Computed values

According to HSE06 with spin–orbit coupling, BaIn in Cmcm has an undoped electrical conductivity over relaxation time at room temperature of 86 ×10¹⁸ per Ω m s, an undoped electrical conductivity over relaxation time at 600 K of 89 ×10¹⁸ per Ω m s and an undoped electrical conductivity over relaxation time at 900 K of 92 ×10¹⁸ per Ω m s.

At the HSE06 with spin–orbit coupling level, Ge5As2Te8 in P-3m1, No. 164 shows an intrinsic a-axis conductivity normalised by the relaxation time τ at room temperature of 0.19 ×10¹⁸ per Ω m s and an intrinsic a-axis conductivity normalised by the relaxation time τ at 600 K of 1.6 ×10¹⁸ per Ω m s.

At the HSE06 with spin–orbit coupling level, Zr2TiPd4As4 in Pm, No. 6 shows an undoped electrical conductivity over relaxation time at room temperature of 30 ×10¹⁸ per Ω m s, an undoped electrical conductivity over relaxation time at 600 K of 31 ×10¹⁸ per Ω m s and an undoped electrical conductivity over relaxation time at 900 K of 32 ×10¹⁸ per Ω m s.

According to HSE06 with spin–orbit coupling, Ca4Bi2O in I4/mmm has an intrinsic a-axis conductivity normalised by the relaxation time τ at 600 K of 0.00078 ×10¹⁸ per Ω m s, an intrinsic a-axis conductivity normalised by the relaxation time τ at 900 K of 0.024 ×10¹⁸ per Ω m s, a σ_c/τ (undoped, 600 K) of 0.00033 ×10¹⁸ per Ω m s and a σ_c/τ (undoped, 900 K) of 0.011 ×10¹⁸ per Ω m s.

According to r2SCAN with spin–orbit coupling, rhombohedral aluminum carbide has an undoped electrical conductivity over relaxation time at 900 K of 0.00054 ×10¹⁸ per Ω m s.

According to r2SCAN with spin–orbit coupling, WCoB in Pnma (remark: The undoped crystal's own electrons and holes change the coefficient by 10 μV/K or more up to 10²¹ per cm³ at 300 K, up to 10²¹ at 600 K and up to 10²¹ at 900 K, and the second set's often at heavier doping and lower temperature too. Those values, of which some even have their sign reversed, hang on the overlap, and on giving electrons and holes the same relaxation time. r2SCAN can close a real gap. HSE06 gives these bands no gap) has an undoped electrical conductivity over relaxation time at room temperature of 66 ×10¹⁸ per Ω m s, an undoped electrical conductivity over relaxation time at 600 K of 69 ×10¹⁸ per Ω m s and an undoped electrical conductivity over relaxation time at 900 K of 75 ×10¹⁸ per Ω m s.

At the HSE06 with spin–orbit coupling level, InSbSe4 in P2/m shows an undoped electrical conductivity over relaxation time at room temperature of 0.27 ×10¹⁸ per Ω m s, an undoped electrical conductivity over relaxation time at 600 K of 2.0 ×10¹⁸ per Ω m s and an undoped electrical conductivity over relaxation time at 900 K of 4.9 ×10¹⁸ per Ω m s.

At the HSE06 with spin–orbit coupling level, Bi2AsS2 in C2/m, No. 12 shows an undoped electrical conductivity over relaxation time at room temperature of 0.14 ×10¹⁸ per Ω m s, an undoped electrical conductivity over relaxation time at 600 K of 1.1 ×10¹⁸ per Ω m s and an undoped electrical conductivity over relaxation time at 900 K of 2.8 ×10¹⁸ per Ω m s.

According to r2SCAN with spin–orbit coupling, PrBi2O4Cl in P4/mmm, No. 123 has an intrinsic a-axis conductivity normalised by the relaxation time τ at 900 K of 0.00075 ×10¹⁸ per Ω m s and a σ_c/τ (undoped, 900 K) of 0.00032 ×10¹⁸ per Ω m s.

According to HSE06 with spin–orbit coupling, Cu2ZrTeSeS in C2/m has an undoped electrical conductivity over relaxation time at 600 K of 0.0069 ×10¹⁸ per Ω m s and an undoped electrical conductivity over relaxation time at 900 K of 0.11 ×10¹⁸ per Ω m s.

According to HSE06 with spin–orbit coupling, Tl3BSe3 in P2_1/m, No. 11 has an undoped electrical conductivity over relaxation time at 600 K of 0.00016 ×10¹⁸ per Ω m s and an undoped electrical conductivity over relaxation time at 900 K of 0.010 ×10¹⁸ per Ω m s.

According to r2SCAN with spin–orbit coupling, TaO2 in Pbca (remark: The undoped crystal's own electrons and holes change the coefficient by 10 μV/K or more up to 10²¹ per cm³ at 300 K, up to 10²¹ at 600 K and up to 10²¹ at 900 K, and the second set's often at heavier doping and lower temperature too. Those values, of which some even have their sign reversed, hang on the overlap, and on giving electrons and holes the same relaxation time. r2SCAN can close a real gap) has an intrinsic a-axis conductivity normalised by the relaxation time τ at room temperature of 2.3 ×10¹⁸ per Ω m s, an intrinsic a-axis conductivity normalised by the relaxation time τ at 600 K of 4.7 ×10¹⁸ per Ω m s, an intrinsic a-axis conductivity normalised by the relaxation time τ at 900 K of 7.7 ×10¹⁸ per Ω m s, an intrinsic b-axis conductivity normalised by the relaxation time τ at room temperature of 5.4 ×10¹⁸ per Ω m s, an intrinsic b-axis conductivity normalised by the relaxation time τ at 600 K of 11 ×10¹⁸ per Ω m s and an intrinsic b-axis conductivity normalised by the relaxation time τ at 900 K of 17 ×10¹⁸ per Ω m s.

At the r2SCAN with spin–orbit coupling level, AgCuHgSiSe4 in I-4, No. 82 (remark: The undoped crystal's own electrons and holes change the coefficient by 10 μV/K or more up to 10¹⁸ per cm³ at 300 K, up to 10¹⁹ at 600 K and up to 10²⁰ at 900 K, and the second set's often at heavier doping and lower temperature too. Those values, of which some even have their sign reversed, hang on the gap, and on giving electrons and holes the same relaxation time. r2SCAN usually makes a gap too narrow. HSE06 gives these bands a gap of 0.80 eV) shows an intrinsic a-axis conductivity normalised by the relaxation time τ at room temperature of 0.083 ×10¹⁸ per Ω m s, an intrinsic a-axis conductivity normalised by the relaxation time τ at 600 K of 0.83 ×10¹⁸ per Ω m s, an intrinsic a-axis conductivity normalised by the relaxation time τ at 900 K of 2.4 ×10¹⁸ per Ω m s, a σ_c/τ (undoped, 300 K) of 0.063 ×10¹⁸ per Ω m s, a σ_c/τ (undoped, 600 K) of 0.64 ×10¹⁸ per Ω m s and a σ_c/τ (undoped, 900 K) of 1.7 ×10¹⁸ per Ω m s.

According to r2SCAN with spin–orbit coupling, Ba2SrAl2As4 in C2/m (remark: The undoped crystal's own electrons and holes change the coefficient by 10 μV/K or more up to 10¹⁸ per cm³ at 600 K and up to 10¹⁹ at 900 K, and the second set's often at heavier doping and lower temperature too. Those values, of which some even have their sign reversed, hang on the gap, and on giving electrons and holes the same relaxation time. r2SCAN usually makes a gap too narrow. HSE06 gives these bands a gap of 0.76 eV) has a σ/τ in the direction of maximum conductivity at zero doping and T = 300 K of 0.00014 ×10¹⁸ per Ω m s, a σ/τ in the direction of maximum conductivity at zero doping and T = 600 K of 0.071 ×10¹⁸ per Ω m s, a σ/τ in the direction of maximum conductivity at zero doping and T = 900 K of 0.77 ×10¹⁸ per Ω m s, a second-largest eigenvalue of the σ/τ tensor at zero doping and 300 K of 7.5e-05 ×10¹⁸ per Ω m s, a second-largest eigenvalue of the σ/τ tensor at zero doping and 600 K of 0.032 ×10¹⁸ per Ω m s and a second-largest eigenvalue of the σ/τ tensor at zero doping and 900 K of 0.28 ×10¹⁸ per Ω m s.

At the r2SCAN with spin–orbit coupling level, Zr3Ni4Sb2As2 in I-42m, No. 121 (remark: The undoped crystal's own electrons and holes change the coefficient by 10 μV/K or more up to 10¹⁸ per cm³ at 600 K and up to 10²⁰ at 900 K, and the second set's often at heavier doping and lower temperature too. Those values, of which some even have their sign reversed, hang on the gap, and on giving electrons and holes the same relaxation time. r2SCAN usually makes a gap too narrow. HSE06 gives these bands a gap of 0.75 eV) shows an undoped electrical conductivity over relaxation time at room temperature of 2.2e-05 ×10¹⁸ per Ω m s, an undoped electrical conductivity over relaxation time at 600 K of 0.023 ×10¹⁸ per Ω m s and an undoped electrical conductivity over relaxation time at 900 K of 0.32 ×10¹⁸ per Ω m s.

According to r2SCAN with spin–orbit coupling, AlTi4N3 in P63/mmc (remark: The undoped crystal's own electrons and holes change the coefficient by 10 μV/K or more up to 10²¹ per cm³ at 300 K, up to 10²¹ at 600 K and up to 10²¹ at 900 K, and the second set's often at heavier doping and lower temperature too. Those values, of which some even have their sign reversed, hang on the overlap, and on giving electrons and holes the same relaxation time. r2SCAN can close a real gap. HSE06 gives these bands no gap) has an intrinsic a-axis conductivity normalised by the relaxation time τ at room temperature of 53 ×10¹⁸ per Ω m s, an intrinsic a-axis conductivity normalised by the relaxation time τ at 600 K of 66 ×10¹⁸ per Ω m s and an intrinsic a-axis conductivity normalised by the relaxation time τ at 900 K of 79 ×10¹⁸ per Ω m s.

According to r2SCAN with spin–orbit coupling, AgBiO3 in R-3 (remark: The undoped crystal's own electrons and holes change the coefficient by 10 μV/K or more up to 10²¹ per cm³ at 300 K, up to 10²¹ at 600 K and up to 10²¹ at 900 K, and the second set's often at heavier doping and lower temperature too. Those values, of which some even have their sign reversed, hang on the overlap, and on giving electrons and holes the same relaxation time. r2SCAN can close a real gap. HSE06 gives these bands no gap) has an intrinsic a-axis conductivity normalised by the relaxation time τ at room temperature of 13 ×10¹⁸ per Ω m s, an intrinsic a-axis conductivity normalised by the relaxation time τ at 600 K of 21 ×10¹⁸ per Ω m s, an intrinsic a-axis conductivity normalised by the relaxation time τ at 900 K of 29 ×10¹⁸ per Ω m s, a σ_c/τ (undoped, 300 K) of 12 ×10¹⁸ per Ω m s, a σ_c/τ (undoped, 600 K) of 19 ×10¹⁸ per Ω m s and a σ_c/τ (undoped, 900 K) of 26 ×10¹⁸ per Ω m s.

According to HSE06 with spin–orbit coupling, GeIr2Se5 in P2/m, No. 10 has a σ/τ in the direction of maximum conductivity at zero doping and T = 900 K of 0.0055 ×10¹⁸ per Ω m s, a second-largest eigenvalue of the σ/τ tensor at zero doping and 900 K of 0.0026 ×10¹⁸ per Ω m s and a σ_3/τ (undoped, 900 K) of 0.00079 ×10¹⁸ per Ω m s.

According to HSE06 with spin–orbit coupling, Ba2SnSbAs in P2_1/m, No. 11 has an undoped electrical conductivity over relaxation time at room temperature of 0.0064 ×10¹⁸ per Ω m s, an undoped electrical conductivity over relaxation time at 600 K of 0.25 ×10¹⁸ per Ω m s and an undoped electrical conductivity over relaxation time at 900 K of 1.1 ×10¹⁸ per Ω m s.

According to r2SCAN with spin–orbit coupling, half-Heusler ThNiSn (remark: The undoped crystal's own electrons and holes change the coefficient by 10 μV/K or more up to 10¹⁹ per cm³ at 300 K, up to 10²⁰ at 600 K and up to 10²⁰ at 900 K, and the second set's often at heavier doping and lower temperature too. Those values, of which some even have their sign reversed, hang on the gap, and on giving electrons and holes the same relaxation time. HSE06 gives these bands a gap of 0.20 eV) has an undoped electrical conductivity over relaxation time at room temperature of 0.26 ×10¹⁸ per Ω m s, an undoped electrical conductivity over relaxation time at 600 K of 2.9 ×10¹⁸ per Ω m s and an undoped electrical conductivity over relaxation time at 900 K of 8.7 ×10¹⁸ per Ω m s.

According to HSE06 with spin–orbit coupling, BiRuTe in P2_1/c, No. 14 has a σ/τ in the direction of maximum conductivity at zero doping and T = 600 K of 0.0064 ×10¹⁸ per Ω m s, a σ/τ in the direction of maximum conductivity at zero doping and T = 900 K of 0.14 ×10¹⁸ per Ω m s, a second-largest eigenvalue of the σ/τ tensor at zero doping and 600 K of 0.0053 ×10¹⁸ per Ω m s, a second-largest eigenvalue of the σ/τ tensor at zero doping and 900 K of 0.12 ×10¹⁸ per Ω m s, a σ_3/τ (undoped, 600 K) of 0.0033 ×10¹⁸ per Ω m s and a σ_3/τ (undoped, 900 K) of 0.089 ×10¹⁸ per Ω m s.

According to r2SCAN with spin–orbit coupling, YMgCuP2 in P3m1, No. 156 (remark: The undoped crystal's own electrons and holes change the coefficient by 10 μV/K or more up to 10¹⁹ per cm³ at 600 K and up to 10¹⁹ at 900 K, and the second set's often at heavier doping and lower temperature too. Those values hang on the gap, and on giving electrons and holes the same relaxation time. r2SCAN usually makes a gap too narrow. HSE06 gives these bands a gap of 0.77 eV) has an undoped electrical conductivity over relaxation time at room temperature of 0.0017 ×10¹⁸ per Ω m s, an undoped electrical conductivity over relaxation time at 600 K of 0.20 ×10¹⁸ per Ω m s and an undoped electrical conductivity over relaxation time at 900 K of 1.2 ×10¹⁸ per Ω m s.

According to HSE06 with spin–orbit coupling, SrAg4Sb2 in R-3m has an undoped electrical conductivity over relaxation time at room temperature of 76 ×10¹⁸ per Ω m s, an undoped electrical conductivity over relaxation time at 600 K of 78 ×10¹⁸ per Ω m s and an undoped electrical conductivity over relaxation time at 900 K of 82 ×10¹⁸ per Ω m s.

At the r2SCAN with spin–orbit coupling level, CsCuO in Cmcm, No. 63 (remark: The undoped crystal's own electrons and holes change the coefficient by 10 μV/K or more up to 10¹⁸ per cm³ at 900 K, and the second set's often at heavier doping and lower temperature too. Those values hang on the gap, and on giving electrons and holes the same relaxation time. r2SCAN usually makes a gap too narrow. HSE06 gives these bands a gap of 2.20 eV) shows an intrinsic a-axis conductivity normalised by the relaxation time τ at 600 K of 1e-05 ×10¹⁸ per Ω m s, an intrinsic a-axis conductivity normalised by the relaxation time τ at 900 K of 0.0011 ×10¹⁸ per Ω m s, an intrinsic b-axis conductivity normalised by the relaxation time τ at 600 K of 4.4e-05 ×10¹⁸ per Ω m s, an intrinsic b-axis conductivity normalised by the relaxation time τ at 900 K of 0.0043 ×10¹⁸ per Ω m s, a σ_c/τ (undoped, 600 K) of 0.00018 ×10¹⁸ per Ω m s and a σ_c/τ (undoped, 900 K) of 0.018 ×10¹⁸ per Ω m s.

At the HSE06 with spin–orbit coupling level, BiInSeS2 in P2_1/m, No. 11 shows an undoped electrical conductivity over relaxation time at 900 K of 0.0032 ×10¹⁸ per Ω m s.

At the r2SCAN with spin–orbit coupling level, As8Te9 in R-3m, No. 166 (remark: The undoped crystal's own electrons and holes change the coefficient by 10 μV/K or more up to 10¹⁹ per cm³ at 300 K, up to 10²⁰ at 600 K and up to 10²⁰ at 900 K, and the second set's often at heavier doping and lower temperature too. Those values, of which some even have their sign reversed, hang on the overlap, and on giving electrons and holes the same relaxation time. r2SCAN can close a real gap. HSE06 gives these bands no gap) shows an undoped electrical conductivity over relaxation time at room temperature of 3.0 ×10¹⁸ per Ω m s, an undoped electrical conductivity over relaxation time at 600 K of 6.7 ×10¹⁸ per Ω m s and an undoped electrical conductivity over relaxation time at 900 K of 10 ×10¹⁸ per Ω m s.

According to r2SCAN with spin–orbit coupling, KAu(SO4)2 in C2/c (remark: The holes are so heavy that they may hop rather than move in bands, which the calculation assumes) has an undoped electrical conductivity over relaxation time at 900 K of 4.7e-05 ×10¹⁸ per Ω m s.

At the r2SCAN with spin–orbit coupling level, SrCaMgSbP in Cmc21 (remark: The undoped crystal's own electrons and holes change the coefficient by 10 μV/K or more up to 10¹⁸ per cm³ at 900 K, and the second set's often at heavier doping and lower temperature too. Those values hang on the gap, and on giving electrons and holes the same relaxation time. r2SCAN usually makes a gap too narrow. HSE06 gives these bands a gap of 1.39 eV) shows an intrinsic a-axis conductivity normalised by the relaxation time τ at 600 K of 0.00015 ×10¹⁸ per Ω m s, an intrinsic a-axis conductivity normalised by the relaxation time τ at 900 K of 0.012 ×10¹⁸ per Ω m s, an intrinsic b-axis conductivity normalised by the relaxation time τ at 600 K of 2e-05 ×10¹⁸ per Ω m s, an intrinsic b-axis conductivity normalised by the relaxation time τ at 900 K of 0.0015 ×10¹⁸ per Ω m s, a σ_c/τ (undoped, 600 K) of 3e-05 ×10¹⁸ per Ω m s and a σ_c/τ (undoped, 900 K) of 0.0023 ×10¹⁸ per Ω m s.

According to r2SCAN with spin–orbit coupling, lonsdaleite silicon (remark: The undoped crystal's own electrons and holes change the coefficient by 10 μV/K or more up to 10¹⁸ per cm³ at 600 K and up to 10¹⁹ at 900 K, and the second set's often at heavier doping and lower temperature too. Those values, of which some even have their sign reversed, hang on the gap, and on giving electrons and holes the same relaxation time. r2SCAN usually makes a gap too narrow. HSE06 gives these bands a gap of 0.95 eV) has an undoped electrical conductivity over relaxation time at room temperature of 2.6e-05 ×10¹⁸ per Ω m s, an undoped electrical conductivity over relaxation time at 600 K of 0.026 ×10¹⁸ per Ω m s and an undoped electrical conductivity over relaxation time at 900 K of 0.35 ×10¹⁸ per Ω m s.

According to HSE06 with spin–orbit coupling, BaTeS2 in Imm2, No. 44 has an undoped electrical conductivity over relaxation time at 900 K of 0.00022 ×10¹⁸ per Ω m s.

At the HSE06 with spin–orbit coupling level, indium monofluoride in P4/nmm, No. 129 shows an intrinsic a-axis conductivity normalised by the relaxation time τ at room temperature of 110 ×10¹⁸ per Ω m s, an intrinsic a-axis conductivity normalised by the relaxation time τ at 600 K of 110 ×10¹⁸ per Ω m s, an intrinsic a-axis conductivity normalised by the relaxation time τ at 900 K of 120 ×10¹⁸ per Ω m s, a σ_c/τ (undoped, 300 K) of 66 ×10¹⁸ per Ω m s, a σ_c/τ (undoped, 600 K) of 67 ×10¹⁸ per Ω m s and a σ_c/τ (undoped, 900 K) of 67 ×10¹⁸ per Ω m s.

According to r2SCAN with spin–orbit coupling, RbSc5Te8 in C2/m (remark: The undoped crystal's own electrons and holes change the coefficient by 10 μV/K or more up to 10¹⁹ per cm³ at 600 K and up to 10¹⁹ at 900 K, and the second set's often at heavier doping and lower temperature too. Those values hang on the gap, and on giving electrons and holes the same relaxation time. r2SCAN usually makes a gap too narrow. HSE06 gives these bands a gap of 0.71 eV) has a σ/τ in the direction of maximum conductivity at zero doping and T = 300 K of 0.0032 ×10¹⁸ per Ω m s, a σ/τ in the direction of maximum conductivity at zero doping and T = 600 K of 0.29 ×10¹⁸ per Ω m s, a σ/τ in the direction of maximum conductivity at zero doping and T = 900 K of 1.6 ×10¹⁸ per Ω m s, a second-largest eigenvalue of the σ/τ tensor at zero doping and 300 K of 0.0018 ×10¹⁸ per Ω m s, a second-largest eigenvalue of the σ/τ tensor at zero doping and 600 K of 0.18 ×10¹⁸ per Ω m s and a second-largest eigenvalue of the σ/τ tensor at zero doping and 900 K of 0.99 ×10¹⁸ per Ω m s.